DFT results

## Li3Se6V2Zr (space group #12)
r2SCAN meta-GGA results
unit cell volume (24 atoms): 467.5 Å³

## Co2Fe2Ga2NbTa (space group #115)
DFT (PBEsol) results
cell volume (8 atoms): 100.6 Å³
volume per atom: 12.58 Å³

## AgCuGa (space group #187)
HSE06 hybrid DFT results
cell volume (3 atoms): 45.73 Å³

## CoCaCr4O8 (space group F-43m)
PET-OMat-S (machine-learned potential) results
remark: not the ground state
unit cell volume (Z = 4): 650.1 Å³
volume per atom: 11.61 Å³

## beta-ClNZr
vdW-DF-cx results
unit cell volume (hexagonal axes): 308.1 Å³
number of atoms in the cell: 18

## Cd3HgTe6Zn2 (space group #8)
PET-OMat-S (machine-learned potential) results
unit cell volume (Z = 2): 816.6 Å³
volume per atom: 34.02 Å³

## Co3GaSc2 (space group #166)
HSE06 hybrid DFT results
unit-cell volume (hexagonal axes): 249.4 Å³
number of formula units Z: 3

## Ag3S2SbSe2 (space group #5)
r2SCAN+rVV10 results
unit-cell volume (16 atoms): 388.8 Å³
volume per atom: 24.30 Å³

## CdNaO2 (space group #123)
SevenNet-0 (machine-learned potential) results
unit cell volume: 51.85 Å³
number of formula units Z: 1
volume per atom: 12.96 Å³

## GeO6Si2 (space group #5)
r2SCAN meta-GGA results
cell volume: 232.4 Å³
number of atoms in the cell: 18
volume per atom: 12.91 Å³

## Mo5Nb2W5 (space group #13)
DFT (PBEsol) results
volume of the conventional unit cell: 378.8 Å³
number of formula units Z: 2

## BaO3Si (space group #82)
r2SCAN meta-GGA results
conventional cell volume (Z = 8): 663.2 Å³

## Rh3Si2 (space group #12)
HSE06 hybrid DFT results
volume of the conventional unit cell: 136.0 Å³
number of atoms in the cell: 10
volume per atom: 13.60 Å³

## GaP (space group #194)
r2SCAN+rVV10 results
conventional cell volume (4 atoms): 98.62 Å³

## Al2SiTi (space group #63)
AM05 results
unit cell volume: 243.1 Å³
number of atoms in the cell: 16

## PdNiAu2 (space group P4/mmm)
DFT (PBE) results
cell volume V: 61.91 Å³
number of atoms in the cell: 4

## CuIr2Sc3 (space group #65)
r2SCAN meta-GGA results
volume of the conventional unit cell: 200.4 Å³
number of atoms in the cell: 12

## SrGaNbO5 (space group C2/c)
r2SCAN meta-GGA results
unit cell volume: 438.7 Å³
number of atoms in the cell: 32

## AgClInP (space group #156)
DFT (PBEsol) results
unit cell volume (Z = 1): 102.5 Å³

## Br6CsI (space group #12)
TM results
unit-cell volume: 617.2 Å³
number of atoms in the cell: 16
volume per atom: 38.57 Å³

## MnO2 (space group #12)
r2SCAN+U results
cell volume V (30 atoms): 302.7 Å³

## LaRuAsO (space group P4/nmm)
PBEsol+U results
unit cell volume: 141.0 Å³
number of atoms in the cell: 8
volume per atom: 17.62 Å³

## F6GaLa (space group #148)
r2SCAN meta-GGA results
remark: doubtful: the cell's symmetry or starting geometry may have kept it from a lower structure
unit cell volume (hexagonal axes): 450.7 Å³
number of atoms in the cell: 24

## Cd2SSe2Zn (space group #8)
Stillinger-Weber (force field) results
unit cell volume: 300.0 Å³
number of formula units Z: 2

## NaNbSe2 (space group #194)
r2SCAN+rVV10 results
unit cell volume: 160.9 Å³
number of atoms in the cell: 8

## GeHfO8Pb2 (space group #35)
vdW-DF2 results
conventional cell volume: 336.7 Å³
number of atoms in the cell: 24

## I3La (space group #11)
r2SCAN meta-GGA results
cell volume V: 351.5 Å³
number of atoms in the cell: 8

## AgCuSr2 (space group #160)
r2SCAN+rVV10 results
cell volume V (hexagonal axes): 399.2 Å³
number of atoms in the cell: 12

## PdCo6 (space group C2/m)
PET-OMat-S (machine-learned potential) results
unit-cell volume (Z = 2): 162.2 Å³

## BaCa4P4Sr (space group #12)
r2SCAN meta-GGA results
volume of the conventional unit cell: 597.9 Å³
number of atoms in the cell: 20

## Na3As-type Na3Sb
r2SCAN meta-GGA results
volume of the conventional unit cell (Z = 2): 233.2 Å³

## AgAlBe2Te4 (space group #82)
HSE06 hybrid DFT results
unit cell volume: 418.6 Å³
number of atoms in the cell: 16
volume per atom: 26.16 Å³